CaCuPtGe2 (I-4m2), (100) surface, 4.2 Å film; r²SCAN; computed band gap Eg: 0.00 eV
Co2 Fe1 Ni1 (P4/mmm); r²SCAN; bare intraband plasma frequency ħω_p: 7.10 eV; minimum Drude plasma frequency over polarization directions: 6.91 eV; energy of the lowest-lying plasmon: 11.82 eV; quasi-static Q_LSPR (−ε1/ε2) at 633 nm: 0.33; opaque-surface solar absorptance α_sol: 33 %; luminous transmittance of a 10 nm thick film: 21 %
Cr2 S4 Ti1 (C2/m); r²SCAN with spin–orbit coupling; m_orb(Ti) for M ∥ b: -0.013 μ_B
inverse perovskite Sc3InN, under 6 GPa; GGA-PBEsol; N(E) within ~0.2 eV of EF: 0.431 states/eV per atom
YPd6As4 (P-6m2); r²SCAN; cell volume per atom: 16.9 Å³/atom
Ca1 Sc1 Se2 (P4/nmm); r²SCAN; N(E) within ~0.4 eV of EF: 0.393 states/eV per atom
TiAl2/diamond(001) contact; r²SCAN with HSE06 band edges (remark: this method failed its lab check); Schottky barrier Φn: 3.95 eV; Schottky barrier Φp: 1.35 eV
Cl2 F3 Rb5 (C2/m); r²SCAN+rVV10; enthalpy of formation: -2.64 eV per atom